Ni3Si [Pm-3m], interstitial C by r²SCAN (remark: in a cell of 16 atoms) -> binding energy of one added C atom -2.25 eV, volume that one added C atom takes up 9.3 Å³